- GaAlHgNi<sub>3</sub> in Pmmm, no. 47, (001)-plane biaxial strain: -1%: PBEsol+DMFT electronic heat capacity coefficient 8.034 mJ/(mol K²)
- Zn<sub>2</sub>Mg<sub>6</sub>Y in P4/mmm, no. 123: r²SCAN hull distance 36 meV/atom, crystal binding energy relative to isolated atoms 2.05 eV/atom, electronic density of states at the Fermi level N(E<sub>F</sub>) 0.52 per eV per atom, unrenormalised electronic heat capacity coefficient 10.98 mJ/(mol K²), density 3.12 g/cm^3
- zero-dimensional perovskite SnCs<sub>4</sub>Br<sub>6</sub>: r2SCAN+rVV10 heat capacity C<sub>v</sub> at 50 K 198 J/(mol K), heat capacity C<sub>v</sub> at 100 K 251 J/(mol K), heat capacity C<sub>v</sub> at 200 K 268 J/(mol K), heat capacity C<sub>v</sub> at 298 K 272 J/(mol K), heat capacity C<sub>v</sub> at 600 K 274 J/(mol K), heat capacity C<sub>v</sub> at 1000 K 274 J/(mol K)
- TiHf<sub>2</sub>N in Immm, no. 71: r2SCAN+DMFT at 600 K with a fixed double counting smaller of the magnetic-ion shares of the valence and conduction band edge states in DMFT, taken as 0 when no gap exists or a wide band sets it 0.00 %, electronic heat capacity coefficient by DMFT 4.24 mJ/(mol K²)
- Am<sub>2</sub>KFr<sub>2</sub>Si<sub>4</sub>O<sub>14</sub> in Cmmm, no. 65: r²SCAN hull distance 0.0 meV/atom, electronic density of states at the Fermi level N(E<sub>F</sub>) 0.03 per eV per atom, unrenormalised electronic heat capacity coefficient 1.8 mJ/(mol K²), density 5.83 g/cm^3, formation energy with SOC -2.852 eV/atom
- InRh3O6 in Cmmm: r²SCAN hull distance 9 meV/atom, crystal binding energy relative to isolated atoms 4.70 eV/atom, electronic density of states at the Fermi level N(E<sub>F</sub>) 0.47 per eV per atom, unrenormalised electronic heat capacity coefficient 11.0 mJ/(mol K²), density 7.65 g/cm^3
- VCrRuGa in F-43m: PBEsol+DMFT electronic heat capacity coefficient 35.692 mJ/(mol K²)
- Au<sub>2</sub>AgTa in P4/mmm, no. 123: r²SCAN hull distance 49 meV/atom, crystal binding energy relative to isolated atoms 4.48 eV/atom, electronic density of states at the Fermi level N(E<sub>F</sub>) 0.54 per eV per atom, unrenormalised electronic heat capacity coefficient 5.08 mJ/(mol K²), density 16.34 g/cm^3, formation energy with SOC -0.082 eV/atom